Computed values

| compound | symmetry | case | method | remark | result | lab value |
|---|---|---|---|---|---|---|
| Os₃RuRb₂O₁₂ | R-3m, no. 166 | - | r2SCAN meta-GGA | - | total DOS at the Fermi energy calculated with SOC 0.31 per eV per atom; spin-orbit-corrected cohesive energy E_coh 4.95 eV per atom | - |
| Ni₂BiO₄ | Fd-3m, no. 227 | - | r2SCAN meta-GGA | - | mean imaginary relative permittivity ε″ due to interband transitions in the 800–2500 nm range 7.7; mean absorption cross section per unit volume of a small sphere in water at wavelengths from 700 to 1350 nm 10.0 μm² per μm³; mean absorption cross section per unit volume of a small sphere in water at wavelengths from 400 to 700 nm 12.5 μm² per μm³ | - |
| CuInO₂ (01-12)/TiO₂ (110) [P4₂/mnm] interface | - | - | r²SCAN+rVV10 | - | W_sep 0.559 J m-2; shortest interfacial contact distance 2.26 angstrom; interfacial dipole -0.271 eV | - |
| TlGaTe2 | I4/mcm | - | PBE0 | - | calculated Eg 1.6 eV | band gap = 1.2 eV (indirect) |
| L21 SnPd₂Yb | - | - | r2SCAN meta-GGA | - | nearest-neighbour Pd–Sn distance 2.91 angstrom; nearest-neighbour Yb–Pd distance 2.91 angstrom | - |
| ZnₓCd₁₋ₓS (x = 0.6875)/MgS₁₋ₓSeₓ (x = 0.125) interface on a (001) GaAs substrate | - | - | HSE06 with spin–orbit coupling | - | CBO (second layer − the first layer) 0.745 eV; VBO (first layer − the second layer) 0.821 eV; calculated band gap of the first layer 2.668 eV; calculated band gap of the second layer 4.234 eV | - |
| UCrTl₂Se₄ | P2/m, no. 10 | - | r²SCAN+rVV10 | - | mean atomic volume 27 A^3/atom | - |
| Ti₅Co₆Ta | Cmmm, no. 65 | P = 20 GPa | WC | - | net magnetization 0.0 Bohr magnetons per atom | - |
| Nb₂LaRb₂O₇Cl | P4/mmm, no. 123 | p-type conduction | r²SCAN with spin–orbit coupling | - | thermoelectric power at 900 K and a carrier density of 1e+18 cm⁻³ 847 μV K⁻¹; thermoelectric power at 900 K and a carrier density of 1e+19 cm⁻³ 649 μV K⁻¹; thermoelectric power at 900 K and a carrier density of 1e+20 cm⁻³ 451 μV K⁻¹; thermoelectric power at 900 K and a carrier density of 1e+21 cm⁻³ 253 μV K⁻¹ | - |
| GaZn₂AgS₄ | I-42m, no. 121 | neutral V_Zn, Zn-rich | r2SCAN meta-GGA | - | formation enthalpy 4.0 eV | - |
| Cs₂SiCl₆ | Fm-3m, no. 225 | - | r²SCAN+rVV10 | - | electron DOS effective mass 0.62 mₑ; effective density of states at the conduction band edge at room temperature 1.2e+19 cm⁻³; splitting between the lowest and second-lowest conduction bands 3.06 eV; mh* 2.9 mₑ; effective hole mass for density of states calculations 9.7 mₑ; Nv at room temperature 7.6e+20 cm⁻³ | - |
| Zn₄AuCu₅ | P4/mmm, no. 123 | - | r2SCAN meta-GGA | - | colour parameter L* 91; CIELAB a* 1; CIE 1976 b* coordinate 28; chroma in the CIE L*a*b* colour space 28 | - |
| PbBeS₂ | Pmc2₁, no. 26 | - | r²SCAN+SOC | doubtful | hole conductivity effective mass (directional harmonic mean) 0.955 mₑ | - |
| HoPo | I4/mmm, no. 139 | biaxially strained by +3% in the (001) plane, cell otherwise fixed | MS-PBEl | - | net magnetization 0.0 Bohr magnetons per atom | - |
| Pnma Ni2Si(001) on Fm-3m Ni(100) | - | - | r²SCAN+rVV10 | - | W_sep 4.68 J m-2; shortest interfacial contact distance 2.22 angstrom; work function difference (film minus the substrate) -0.05 eV | - |
| MgCo2S4 | Fd-3m | (100) surface, ending in half a plane of Mg over 2 S, from the bulk band edges | r2SCAN meta-GGA | - | surface ionization potential (IP) 6.3 eV | - |